Simulation summary

FeF3 (space group No. 194) was studied in r²SCAN+U, where its unit-cell volume equals 259.7 Å³ and its number of atoms in the cell equals 16.
Within r2SCAN, BeNb2O4 (space group No. 194) is found to have a volume of the conventional unit cell of 292.3 Å³ and a number of formula units Z of 4.
Within PET-OMAD-S (machine-learned potential), ZnHgSTe (space group No. 25) is found to have a unit cell volume of 105.6 Å³ and a number of atoms in the cell of 4.
Within HSE06, Y4Sn3Si5 (space group No. 5) is found to have a unit cell volume of 549.6 Å³ and a number of formula units Z of 2.
Within PBE, La3MnAl2O9 (space group No. 123) is found to have a unit cell volume (Z = 1) of 170.5 Å³ and a volume per atom of 11.37 Å³.
Within r2SCAN, Sc2MnZn (space group No. 123) is found to have a volume of the conventional unit cell of 75.88 Å³, a number of formula units Z of 1 and a volume per atom of 18.97 Å³.
Within optPBE-vdW, BaCa2Cu2Al2 (space group No. 166) is found to have a conventional cell volume (hexagonal axes) of 580.1 Å³ and a number of atoms in the cell of 21.
Mo2Rh4CoNi (space group No. 46) was studied in MACE-MPA-0 (machine-learned potential), where its volume of the conventional unit cell equals 436.0 Å³ and its number of formula units Z equals 4.